First-principles data

r²SCAN+rVV10 predicts that monoclinic K$_2$SiS$_3$ in C2/m has a total magnetic moment of 0.00 μB per formula unit.